When rhombohedral ScAuS2 (R-3m, no. 166) is calculated with PBEsol, the unit cell volume (hexagonal axes) is 264.7 Å³ and the number of formula units Z is 3.
We ran HSE06 on monoclinic GaAl2ZnTi2 (P2/m, no. 10) and found that its cell volume V (Z = 1) is 92.88 Å³ and its volume per atom is 15.48 Å³.